Calculated properties

We ran r²SCAN on orthorhombic Cu₄GaGe (Cmcm) and found that its real part of the dielectric constant at a wavelength of 633 nm is -17 and its dielectric loss factor ε″ at 633 nm wavelength is 16.
We ran r²SCAN on hexagonal Y₂CTe (P6₃/mmc) and found that its real part of the dielectric constant at a wavelength of 633 nm is 12 and its dielectric loss factor ε″ at 633 nm wavelength is 8.1.
We ran r²SCAN on tetragonal CeTcMnSi₂ (I-4m2) and found that its real part of the dielectric constant at a wavelength of 633 nm is 0.34 and its dielectric loss factor ε″ at 633 nm wavelength is 21.
We ran r²SCAN on tetragonal Sr₂InSn₂ (P4/mnc) and found that its real part of the dielectric constant at a wavelength of 633 nm is -2.7 and its dielectric loss factor ε″ at 633 nm wavelength is 18.
We ran r²SCAN on ZnGa8Al5 (I-4) and found that its real part of the dielectric constant at a wavelength of 633 nm is -36 and its dielectric loss factor ε″ at 633 nm wavelength is 40.
We ran r²SCAN on cubic CaScAgAu (F-43m) and found that its real part of the dielectric constant at a wavelength of 633 nm is -5.5 and its dielectric loss factor ε″ at 633 nm wavelength is 7.8.
When rhombohedral Ba₂CaPt₇B₂ (R-3m) is calculated with r²SCAN, the real part of the dielectric constant at a wavelength of 633 nm is -4.5 and the dielectric loss factor ε″ at 633 nm wavelength is 16.
When Ti2Nb5Rh (Pbam) is calculated with r²SCAN, the real part of the dielectric constant at a wavelength of 633 nm is -8.5 and the dielectric loss factor ε″ at 633 nm wavelength is 23.